Computed values

We ran r²SCAN+rVV10 on Al5TaTiZr in P4/mmm and found that its unit cell volume is 133.2 Å³ and its number of atoms in the cell is 8.